HSE12s gives TaNiSi [F-43m, #216] (under an applied pressure of 10 GPa) a wavenumber of the lowest-lying optical phonon at the Brillouin zone centre (negative if imaginary) of 261.1 cm-1.
r2SCAN with HSE06 band edges gives Zr<sub>Lu</sub> in Lu<sub>3</sub>AlO<sub>6</sub> [Cmc2<sub>1</sub>, #36] (Wyckoff site 4a, (x, y, z) = (0, 0.1, 0), atomic chemical potentials minimizing the defect formation energy) (remark: further charges may be stable) a defect formation energy at mid-gap of -1.02 eV.
r2SCAN+rVV10 with HSE06 band edges gives F<sub>Se</sub> in CuGaTeSe [Cc, #9] (in the growth regime where the defect forms most readily) a charge-state +1 formation energy (E<sub>F</sub> at the VB maximum) of 1.41 eV and a charge-state -1 formation energy (E<sub>F</sub> at the VB maximum) of 2.60 eV.
r²SCAN gives V<sub>12</sub>PdGe<sub>3</sub> [Pmmm, #47] a V 3d partial density of states at the Fermi level per eV per V atom of 1.26, a Pd 4d partial density of states at the Fermi level per eV per Pd atom of 0.37, a Ge 4s partial density of states at the Fermi level per eV per Ge atom of 0.016 and a Ge 4p partial density of states at the Fermi level per eV per Ge atom of 0.16.
r2SCAN+rVV10 gives a face-centered cubic Pt (100)/hexagonal NiSb (0001) junction, lattice match 3 a shortest interatomic distance across the interface of 2.33 Å and a contact potential difference Φ(Pt) − Φ(NiSb) of 1.27 eV.
r²SCAN gives Rb3Sr(PO4)2 [C2/m] a magnetization M of 0.07 Bohr magnetons per atom.
LDA gives a (311) slab of BaB<sub>6</sub> [Pm-3m, #221] (thickness t = 6.4 Å) (remark: doubtful: it includes the strain energy of another functional's geometry) a surface energy of 2.49 J m⁻².
TM gives ZnCdHgO3 [P1] (remark: doubtful: it includes the strain energy of another functional's geometry) a heat of formation of -0.88 eV atom⁻¹.